DFT results

CdAl4O7 [C2/c, #15]
functional: r2SCAN
single-axis rms displacement u_rms (Cd, 0 K): 0.037 Å
single-axis rms displacement u_rms (Al, 0 K): 0.044 Å
single-axis rms displacement u_rms (O, 0 K): 0.056 Å

MgBe2Se3 [Cc, #9]
functional: PET-OMat-S (machine-learned potential)
E_form: -0.91 eV/atom

La8MgAl2 [Immm, #71]
functional: r2SCAN
unscreened Drude plasma frequency ħω_p: 2.40 eV
lowest principal unscreened plasma frequency: 2.32 eV
lowest plasmon energy: 10.91 eV
quasi-static Q_LSPR (−ε_1/ε_2) at 633 nm: 0.49
α_s (opaque sample): 33 %
visible light transmittance of a 10 nm film: 21 %

LiTiPtIn [F-43m, #216]
functional: r2SCAN
mean κ_lat (T = 300 K): 7.788 W/mK
κ_l,avg (300 K, no isotope scattering): 7.859 W/mK

LiCoAsO4 (lithium cobalt arsenate) [Pnma, #62]
functional: r2SCAN+U
bulk-to-shear modulus ratio: 1.94
longitudinal speed of sound: 5.95 km/s
S-wave velocity V_S: 3.29 km/s
average speed of sound: 3.66 km/s
Debye characteristic temperature: 492 K
minimum phonon thermal conductivity: 1.4 W/mK

RhIrP6 [C2/m, #12]
functional: r2SCAN
volume per atom: 16.2 Å3/atom

Pd(111)–HfSe2 monolayer interface
functional: r2SCAN+rVV10
unrelaxed W_sep: 1.16 J/m2
equilibrium interlayer distance d_eq: 2.33 Å
contact work function: 5.33 eV
sheet-induced vacuum level shift: -0.292 eV

Cd2Sn2Sb3As [C2, #5], electrons as charge carriers
functional: r2SCAN+SOC
remark: The undoped crystal's own electrons and holes change the coefficient by 10 μV/K or more up to 10¹⁸ per cm³ at 300 K, up to 10¹⁸ at 600 K and up to 10¹⁹ at 900 K, and the second set's often at heavier doping and lower temperature too. Those values hang on the gap, and on giving electrons and holes the same relaxation time. r2SCAN usually makes a gap too narrow. HSE06 gives these bands a gap of 0.04 eV
300 K Seebeck coefficient when doped to 1e+18 carriers per cubic centimeter: -94 μV K⁻¹
300 K Seebeck coefficient when doped to 1e+19 carriers per cubic centimeter: -67 μV K⁻¹
300 K Seebeck coefficient when doped to 1e+20 carriers per cubic centimeter: -56 μV K⁻¹

2H-stannic sulfide, Sn_i
functional: HSE06
remark: further charges may be stable
(4+/2+) CTL above the VBM: 1.05 eV
(4+/2+) CTL below the CBM: 1.27 eV
(2+/0) CTL above the VBM: 2.00 eV
(2+/0) CTL below the CBM: 0.32 eV

MgZnAl [P-62m, #189]
functional: PET-OMAD-S (machine-learned potential)
Hill-averaged shear modulus G_H: 26.60 GPa
Hill Young's modulus E_H: 69.73 GPa
C11: 95.46 GPa
C12: 45.18 GPa
C13: 45.74 GPa
C33: 88.74 GPa

AgNi2F6 [P42/mnm]
functional: r2SCAN+U
antiferromagnetic ordering temperature: 66 K
mean-field transition temperature T_MF: 112 K
paramagnetic Curie–Weiss temperature: -152 K
bandwidth of spin-wave excitations: 66 meV
maximum spin-wave velocity: 10 km/s
minimum magnon velocity v_min: 3.8 km/s

C12H18N4O2 [C2/c, #15]
functional: r2SCAN+rVV10
hole eff. mass (c direction): 3.1 m_0

C6H10O5 [P21, #4]
functional: r2SCAN+rVV10
shortest H–O distance: 0.98 Å
shortest C–H distance: 1.09 Å
shortest C–O distance: 1.20 Å

4H-carborundum, P_Si-O_i pair
functional: HSE06
(+/-) CTL above the VBM: 2.27 eV
(+/-) CTL below the CBM: 0.87 eV

Ag2AlGaSSe3 [P1]
functional: r2SCAN+D3(BJ)-ATM+SOC
E_form: -0.67 eV/atom

Mg8B5N10I [Imma, #74], V_Mg, crystallographic site 8i, (x, y, z) = (0.2, 0.25, 0.03)
functional: DD-RSH-CAM
(-/2-) CTL above the VBM: 2.68 eV
(-/2-) CTL below the CBM: 2.69 eV

RuSn2 [I4/mcm, #140]
functional: MACE-MPA-0 (machine-learned potential)
Γ-point frequency of the computational cell's topmost phonon branch: 170.9 cm⁻¹

GdCI [C2/m]
functional: r2SCAN+rVV10
DOS(E_F) (with SOC): 0.21 per eV per atom

Cs3AlGe2O7 (061) surface [C2/c, #15], terminated by half a plane of O, with AlO (out of CsAlGe2O2), Cs, CsGe2O (out of CsAlGe2O2), half a plane of O and CsO beneath
functional: r2SCAN
theoretical band gap at the surface: 3.37 eV

Zn4B2O7 [C2, #5]
functional: r2SCAN
electron mass parallel to the b-axis: 0.45 m_0
m_e* (4° from a*): 0.50 m_0
m_e* at 4° from c: 0.51 m_0

Ba2Sn3Bi2 [C2/m]
functional: r2SCAN+rVV10
average Bader charge of Ba: 1.24 e
average Bader charge of Sn: -0.35 e
average Bader charge of Bi: -0.71 e

Hg3SiTe2F6 [C2/m, #12]
functional: r2SCAN+rVV10
⟨V_Bader⟩(Hg): 25.7 Å3
⟨V_Bader⟩(Si): 2.4 Å3
⟨V_Bader⟩(Te): 30.9 Å3
⟨V_Bader⟩(F): 14.3 Å3

Sc8GeAs5 [I-4, #82]
functional: r2SCAN
zz component of the Ge electric-field-gradient tensor in its principal axis system: 4.60 ×10²¹ V/m²
EFG asymmetry parameter η at the Ge site: 0.00
magnitude of the Ge quadrupole coupling constant: 21.8 MHz
highest ν_NQR(Ge): 3.64 MHz

NaInS2 (10-14) surface [R-3m, #166], S-terminated, with NaIn beneath, from the bulk band edges
functional: HSE06
surface electron affinity χ: 3.23 eV

amorphous Si60B32Al8 oxynitride with 50% N
functional: r2SCAN
remark: a learned potential made the glass
low-frequency dielectric constant: 5.593

WB2(0001) (P63/mmc) on a ZnGa2O4(111) (Fd-3m) substrate
functional: r2SCAN+rVV10 with HSE06 band edges
remark: this method failed a lab check: a barrier's change between two metals on one substrate
n-type barrier height: 0.36 eV
p-type barrier height: 4.06 eV

Pb2Be4S3Se3 [P3m1, #156], in the unit cell of Hg2Be4S3Se3
functional: vdW-DF3-opt2
remark: doubtful: the gap is so narrow that the bands may be crossed or inverted
theoretical bandgap: 0.04 eV

ScCr6Ge6 [Amm2, #38]
functional: r2SCAN
remark: metallic, and in good metals electrons carry most of the heat
bulk-to-shear modulus ratio: 1.04
longitudinal speed of sound: 5.56 km/s
S-wave velocity V_S: 3.61 km/s
average speed of sound: 3.96 km/s
Debye characteristic temperature: 476 K
minimum phonon thermal conductivity: 1.2 W/mK

RbCl3 [R-3m, #166], in the unit cell of KCl3
functional: GW (G0W0 from PBE)
theoretical minimum direct band gap: 6.158 eV

Cr2GaC (chromium gallium carbide) [P63/mmc, #194]
functional: LAK
effective isotropic shear modulus μ: 91.4 GPa
Young's modulus of a randomly oriented polycrystal: 224 GPa
isotropic Poisson's ratio: 0.225
C11: 265 GPa
C12: 89.7 GPa
C13: 64.1 GPa

PuH2Br [R-3m]
functional: r2SCAN+rVV10
E_form: -1.07 eV/atom

Au(111) (Fm-3m) on an YAlO3(100) (Pnma) substrate
functional: r2SCAN+rVV10 with HSE06 band edges
remark: this method failed a lab check: a barrier's change between two metals on one substrate
n-type barrier height: 3.73 eV
p-type barrier height: 3.62 eV